Calculated properties

crystal & symmetry & theory & remark & net moment [μB/formula unit] \\
\hline
FrDy$_2$AlO$_5$ & P2$_1$/c & r2SCAN+rVV10 & 4f moments left out & 0.00 \\